DFT results

delafossite YCuO2 (R-3m, rhombohedral), temperature: 300; Boltzmann equation in the hybrid HSE06; mean lattice thermal conductivity at 300 K by the Boltzmann equation in HSE06 27.54 W/(m K); lattice thermal conductivity in HSE06 at 300 K in the worst direction 22.8 W/(m K); ratio of the best direction's lattice thermal conductivity to the worst's at 300 K by the Boltzmann equation in HSE06 1.62; mean width of the phonons, as a share of their frequency, at 300 K by the Boltzmann equation in HSE06 1.55 %; share of the lattice thermal conductivity that is tunnelling between modes at 300 K by the Boltzmann equation in HSE06 0.37 %
CoBO3 (R-3c, rhombohedral), temperature: 300; Boltzmann equation in the hybrid HSE06; mean lattice thermal conductivity at 300 K by the Boltzmann equation in HSE06 71.07 W/(m K); lattice thermal conductivity in its worst direction at 300 K by the Boltzmann equation in HSE06 66.18 W/(m K); ratio of the best direction's lattice thermal conductivity to the worst's at 300 K by the Boltzmann equation in HSE06 1.11; mean width of the phonons, as a share of their frequency, at 300 K by the Boltzmann equation in HSE06 0.40 %; share of the lattice thermal conductivity that is tunnelling between modes at 300 K by the Boltzmann equation in HSE06 0.00 %
Al2CS (P-3m1, trigonal), temperature: 300; Boltzmann equation in the hybrid HSE06+D3; mean lattice thermal conductivity at 300 K by the Boltzmann equation in HSE06 79.64 W/(m K); lattice thermal conductivity in its worst direction at 300 K by the Boltzmann equation in HSE06 5.80 W/(m K); ratio of the best direction's lattice thermal conductivity to the worst's at 300 K by the Boltzmann equation in HSE06 20.11; mean width of the phonons, as a share of their frequency, at 300 K by the Boltzmann equation in HSE06 0.45 %; share of the lattice thermal conductivity that is tunnelling between modes at 300 K by the Boltzmann equation in HSE06 0.11 %
Be2Si7S16 (I-42m), temperature: 300; Boltzmann equation in the hybrid HSE06; mean lattice thermal conductivity at 300 K by the Boltzmann equation in HSE06 3.76 W/(m K); lattice thermal conductivity in its worst direction at 300 K by the Boltzmann equation in HSE06 2.01 W/(m K); ratio of the best direction's lattice thermal conductivity to the worst's at 300 K by the Boltzmann equation in HSE06 3.62; mean width of the phonons, as a share of their frequency, at 300 K by the Boltzmann equation in HSE06 1.40 %; share of the lattice thermal conductivity that is tunnelling between modes at 300 K by the Boltzmann equation in HSE06 10.24 %
Sr3TeO6 (P21/c), temperature: 300; Boltzmann equation in the hybrid HSE06; mean lattice thermal conductivity at 300 K by the Boltzmann equation in HSE06 2.02 W/(m K); lattice thermal conductivity in its worst direction at 300 K by the Boltzmann equation in HSE06 1.94 W/(m K); ratio of the best direction's lattice thermal conductivity to the worst's at 300 K by the Boltzmann equation in HSE06 1.12; mean width of the phonons, as a share of their frequency, at 300 K by the Boltzmann equation in HSE06 3.23 %; share of the lattice thermal conductivity that is tunnelling between modes at 300 K by the Boltzmann equation in HSE06 19.27 %
PtSn2O6 (P42/mnm, tetragonal), temperature: 300; Boltzmann equation in the hybrid HSE06; mean lattice thermal conductivity at 300 K by the Boltzmann equation in HSE06 41.27 W/(m K); lattice thermal conductivity in its worst direction at 300 K by the Boltzmann equation in HSE06 34.81 W/(m K); ratio of the best direction's lattice thermal conductivity to the worst's at 300 K by the Boltzmann equation in HSE06 1.56; mean width of the phonons, as a share of their frequency, at 300 K by the Boltzmann equation in HSE06 0.54 %; share of the lattice thermal conductivity that is tunnelling between modes at 300 K by the Boltzmann equation in HSE06 0.79 %